r2SCAN+rVV10 gives I-42m Cu2HgGeS4(110) on I4/mmm Rb2CaH4(001) a work of separation of 0.674 J/m², a closest atomic contact across the interface of 1.38 angstrom and an interface dipole (ID) of 2.48 eV. r2SCAN predicts that RhPt3Cu2 [P4/mmm] (remark: metallic, and in good metals electrons carry most of the heat) has a K/μ of 2.69, a compressional wave velocity of 4.57 km/s, a sound velocity v_T (shear mode) of 2.28 km/s, a mean sound speed of 2.56 km/s, a characteristic Debye temperature Θ of 317 K and a minimum lattice thermal conductivity κ_min of 0.88 W/(m·K). r2SCAN predicts that FeCoGaGe [F-43m] has a Bader volume averaged over Fe sites of 11.2 Å3, a Bader volume averaged over Co sites of 11.6 Å3, a Bader volume averaged over Ga sites of 11.4 Å3 and a Bader volume averaged over Ge sites of 13.5 Å3. r2SCAN gives Ca4Pd2AgAu [R-3m] an imaginary part of the interband dielectric function at 3 eV of 5.6 and an imaginary part of the interband dielectric function at 5 eV of 5.0. r2SCAN gives YAgAuZn [F-43m] an imaginary part of the interband dielectric function at 3 eV of 7.1 and an imaginary part of the interband dielectric function at 5 eV of 6.2. r2SCAN+rVV10 predicts that C14H12BClN2O2 [C2/m] has an energy above the convex hull of 247 meV atom⁻¹, an E_coh per atom of 5.20 eV atom⁻¹ and a D_calc of 1.48 g/cm³. MN12-L predicts that RbKCu2H4 [F-43m] (remark: doubtful: the cell's symmetry or starting geometry may have kept it from a lower structure) has a calculated bandgap of 2.40 eV. r2SCAN gives MgAu3Ge [P-1] a calculated bandgap of 0.00 eV. HSE06+BSE predicts that C6H3F3 [C2/c] has an E_b^exc of the direct-exciton ground state of 2.794 eV, an energy of the first bright exciton of 3.707 eV and a refractive index n at 589 nm with electron-hole interaction of 1.722. r2SCAN predicts that V3RuIr6 [P21/m] has a magnetization of 0.11 T and a spin polarization at E_F of 27 %. HSE06 gives HfNb5N6 [P-6m2] an electronic density of states near the Fermi level (within about 0.4 eV) of 0.165 states/eV per atom. r2SCAN predicts that NbMn4Zn [F-43m] has a Nb-site V_zz of -3.26 ×10²¹ V/m², an asymmetry parameter of the electric field gradient at Nb of 0.00, an abs(C_Q) for Nb of 25.2 MHz, a highest-frequency Nb NQR line of 4.20 MHz, a Mn-site V_zz of -3.58 ×10²¹ V/m² and an asymmetry parameter of the electric field gradient at Mn of 0.70.